- a-HfO2–Sc2O3 (67.5 mol% HfO2, 32.5 mol% Sc2O3): r²SCAN+rVV10 (remark: a learned potential made the glass) vibrational entropy at 300 K 2.30 k_B per atom, E_ZPE 68.1 meV/atom